Within r2SCAN with HSE06 band edges, the V_Ga defect in Ga₄SnS₇ (Pc, #7) (at (0.5, 0.07, 0.0), Wyckoff 2a) (remark: further charges may be stable) is found to have a no. of unpaired e⁻ (charge +3) of 0.00, a no. of unpaired e⁻ (charge +1) of 0.00, a no. of unpaired e⁻ (charge -1) of 0.00, a no. of unpaired e⁻ (charge -2) of 1 and a no. of unpaired e⁻ (charge -3) of 0.00. B vacancy in KZn2(BO3)Cl2 (R32) was studied in r2SCAN with HSE06 band edges, where its no. of unpaired e⁻ (charge +2) equals 1, its no. of unpaired e⁻ (charge +1) equals 0.00, its no. of unpaired e⁻ (charge 0) equals 1, its no. of unpaired e⁻ (charge -1) equals 0.00, its no. of unpaired e⁻ (charge -2) equals 1 and its no. of unpaired e⁻ (charge -3) equals 0.00.